P21/c SrNb2O6(010) on F-43m HfPdSn(110) by r2SCAN+rVV10 -> work of separation 1.62 J/m², shortest distance across 1.97 Å, interface dipole -0.88 eV
trigonal BaZnO2(01-12) grown on monoclinic Ba2ZnO3(010) by r2SCAN+rVV10 -> work of separation 0.812 J/m², shortest distance across 1.96 Å, interface dipole 1.89 eV